Calculated properties

Q: What does DFT-r2SCAN give for Na3(ClO4)(O2) [P-42m]?
A: The unit cell volume (Z = 1) is 136.6 Å³ and the volume per atom is 13.66 Å³.

Task: estimate the AM05 result for NbSiC2 [R3m].
Answer: unit cell volume (hexagonal axes) 146.4 Å³ and number of formula units Z 3

Q: What does DFT-r2SCAN give for Li3Cu [Fm-3m]?
A: The unit cell volume is 241.8 Å³ and the number of atoms in the cell is 16.

Q: What does vdW-DF-cx give for Sb(SeO3)F3 [P3]?
A: The unit cell volume is 111.6 Å³, the number of atoms in the cell is 8 and the volume per atom is 13.95 Å³.

Task: estimate the DFT-r2SCAN result for Sc3TaS7 [R-3].
Answer: unit cell volume (hexagonal axes, Z = 6) 1422 Å³ and volume per atom 21.55 Å³

Task: estimate the DFT-r2SCAN result for Au3I2ClBr6 [C2/m].
Answer: unit cell volume (24 atoms) 759.6 Å³ and volume per atom 31.65 Å³

Q: What does DFT-PBE give for HfNbC2 [Fd-3m]?
A: The unit cell volume is 759.0 Å³ and the number of atoms in the cell is 64.

Q: What does DFT-PBEsol give for CaOF [C2/m]?
A: The unit cell volume (Z = 4) is 154.6 Å³.

Task: estimate the DFT-r2SCAN result for RbLi2Ag2Br5 [C2].
Answer: unit cell volume 568.8 Å³, number of formula units Z 2 and volume per atom 28.44 Å³

Q: What does r²SCAN+rVV10 give for MoNBr3 [P-1]?
A: The unit cell volume is 545.0 Å³ and the number of atoms in the cell is 20.

Task: estimate the r²SCAN+rVV10 result for Sr2Au3 [R-3m].
Answer: unit cell volume (hexagonal axes, Z = 6) 870.6 Å³

Q: What does DFT-HSE06 give for Na2BaSiSe4 [I-42m]?
A: The unit cell volume is 452.4 Å³ and the number of formula units Z is 2.

Q: What does DFT-r2SCAN give for IrSnAs [Pmn21]?
A: The unit cell volume is 116.2 Å³, the number of formula units Z is 2 and the volume per atom is 19.36 Å³.

Task: estimate the DFT-PBEsol result for Li3Cd [Fm-3m].
Answer: unit cell volume 283.0 Å³, number of atoms in the cell 16 and volume per atom 17.69 Å³

Q: What does PET-OMAD-S (machine-learned potential) give for MgCd3Hg2Se6 [P3m1]?
A: The unit cell volume is 336.6 Å³ and the number of formula units Z is 1.

Task: estimate the r²SCAN+rVV10 result for NiBBi [P-1].
Answer: unit cell volume 1279 Å³ and number of atoms in the cell 78